crystal; space group; theory; remark; result; experiment
Mn3Si; No. 194; GGA-PBEsol; not the ground state; ΔHf -0.27 eV atom⁻¹; Mn3Si (Fm-3m): formation enthalpy -114 kJ/mol (298 K)
RbTlCl2; No. 123; r2SCAN+rVV10; -; "density-of-states mass of conduction electrons 0.30 m0; conduction-band effective DOS at 300 K 4.1e+18 cm⁻³; E_CB2 − E_CB1 1.62 eV; hole effective mass mh* 0.52 m0; valence band DOS mass 0.50 m0; VB effective density of states at 300 K 8.9e+18 cm⁻³"; -